Formula & Symmetry & Case & Method & Result \\
\hline
orthorhombic ordered PbSe$_{0.25}$Te$_{0.75}$ & #65 & neutral v$_{\mathrm{Pb}}$ (next to 2 Se and 4 Te), 32-site supercell & r2SCAN meta-GGA & mean outward relaxation of the nearest neighbours around the defect 0.061 Å; maximum host-atom displacement 0.221 Å \\
MnCu5 & Cmmm & - & r2SCAN meta-GGA & minimum Cu–Cu interatomic distance 2.53 Å; minimum Mn–Cu interatomic distance 2.57 Å \\